First-principles data

MgO2Zn in Pmc21, no. 26, Fe incorporated on the Mg sublattice (Fe_Mg), in the growth that favours it most
functional: r²SCAN with HSE06 band edges
E_form at the VBM (q = +1): -2.75 eV

AlMo2V5 in I4/mmm, no. 139
functional: DFT-r2SCAN
C11: 320 GPa
C12: 149 GPa
C13: 155 GPa
C33: 310 GPa
C44: 85.5 GPa
C66: 88.0 GPa

MgZnS2 in Cm
functional: DFT-r2SCAN
nearest-neighbour bond length d(Zn–S): 2.34 angstrom
nearest-neighbour bond length d(Mg–S): 2.43 angstrom

AlCl6V in R-3, no. 148
functional: PET-OMat-S (machine-learned potential)
ΔE_f: -1.4 eV per atom